Zr3Ni2RhZn3 (P-62m) by DFT (r2SCAN) => absorption of a small sphere in water (400 to 700 nm) 12 μm²/μm³, absorption of a small sphere in water (700 to 1350 nm) 7.2 μm²/μm³